With r²SCAN, we obtain for the random-alloy phase of NbxHf1−xB2 (x = 0.75) (P6/mmm) a mixing energy of 0.2 meV/atom, an interaction parameter of 0.003 eV per shared site, a density of 8.02 g/cm³ and a volume above Vegard's law of -0.1 %.
Calculations on electrons as charge carriers in stannite Cu2CdGeTe4 with HSE06 + SOC yield a highest power factor over relaxation time (300 K) of 4.5 ×10¹⁰ W/(m K² s), a highest power factor over relaxation time (600 K) of 12 ×10¹⁰ W/(m K² s) and a highest power factor over relaxation time (900 K) of 21 ×10¹⁰ W/(m K² s).
With r2SCAN with HSE06 band edges, we obtain for Cl_{S} in AgScS2 (P-3m1) (at the chemical potential limit most favorable to the defect) (remark: further charges may be stable) a formation energy with Fermi level in mid gap of 0.71 eV.
Calculations on LiAgIn2Se4 (I-4) with r2SCAN+rVV10 yield a bulk modulus of 43 GPa.